Calculations on ordered Sn0.5Ge0.5O2 [I-4m2] with PET-OMAD-S+D3(BJ) (machine-learned potential) yield a volume of 12.0 Å³/atom.
With PBE, we obtain for LaNiAs [P63/mmc] a volume of 20.8 Å³/atom.
Calculations on RbMgSF [P63mc] with r²SCAN+rVV10 yield a volume of 23.1 Å³/atom.
Calculations on HfMnAs2 [P-3m1] with r²SCAN yield a volume of 19.1 Å³/atom.